| Formula | Symmetry | System | Functional | Result |
|---|---|---|---|---|
| CuAg2GeS4 (001) surface | I-4, no. 82 | top layer Ag (out of AgCu), then 2 S and, on the other side, top layer Cu (out of AgCu), then 2 S | r2SCAN | avg. surface energy γ_s 0.41 J m⁻²; average of the principal surface stresses (mean of both faces, tension positive) -0.2 N/m |
| ZnNbZr2 (001) surface | P4/mmm, no. 123 | top layer Zn, then Zr and, on the other side, top layer Zr, then Nb | r2SCAN | avg. surface energy γ_s 1.57 J m⁻²; average of the principal surface stresses (mean of both faces, tension positive) 1.1 N/m |
| Pd4Nb5P4 (110) surface | I4/m, no. 87 | top layer NbP, then Pd and, on the other side, top layer Pd, then Pd | r2SCAN | avg. surface energy γ_s 1.58 J m⁻²; average of the principal surface stresses (mean of both faces, tension positive) 1.9 N/m |
| Bi3Se2S2 (40-1) surface | C2/m, no. 12 | top layer Bi, then S and, on the other side, top layer S, then Bi | r²SCAN+rVV10 | avg. surface energy γ_s 0.27 J m⁻²; average of the principal surface stresses (mean of both faces, tension positive) 1.1 N/m |
| CrBeCe3S7 (10-10) surface | P63, no. 173 | top layer S, then 2 Cr and, on the other side, top layer S, then S and Ce | r2SCAN | avg. surface energy γ_s 0.90 J m⁻²; average of the principal surface stresses (mean of both faces, tension positive) 0.6 N/m |
| Zn4AuPt2 (010) surface | Cmmm, no. 65 | top layer Pt, then 2 Zn and, on the other side, top layer AuZn2, then Pt | r2SCAN | avg. surface energy γ_s 1.14 J m⁻²; average of the principal surface stresses (mean of both faces, tension positive) 2.5 N/m |
| HfCu4Te4 (101) surface | I-42m, no. 121 | top layer a half layer of Cu, then Te | r²SCAN+rVV10 | avg. surface energy γ_s 0.58 J m⁻²; average of the principal surface stresses (mean of both faces, tension positive) -0.3 N/m |
| Mg5Rh4Au | P4/mmm | (001) surface, ending in Mg over Rh and, on the other side, ending in Au over Mg | r2SCAN | avg. surface energy γ_s 1.24 J m⁻²; average of the principal surface stresses (mean of both faces, tension positive) 1.9 N/m |
| PtMgLaGe2 (103) surface | I-4m2, no. 119 | top layer Mg, then Ge and, on the other side, top layer Pt, then Ge | r2SCAN | avg. surface energy γ_s 1.00 J m⁻²; average of the principal surface stresses (mean of both faces, tension positive) 0.5 N/m |
| Ge3N4 | I-43d | (310) surface, ending in Ge over 2 Ge and, on the other side, ending in 2 Ge over N | r2SCAN | avg. surface energy γ_s 2.28 J m⁻²; energy of occupied surface states above the valence band maximum 0.52 eV; unoccupied surface-state position below the conduction band edge 1.48 eV; average of the principal surface stresses (mean of both faces, tension positive) 0.1 N/m |
| Ag2GdSi2 (101) surface | I4/mmm, no. 139 | top layer Gd, then Ag and, on the other side, top layer Ag, then Si | r2SCAN | avg. surface energy γ_s 1.40 J m⁻²; average of the principal surface stresses (mean of both faces, tension positive) 0.7 N/m |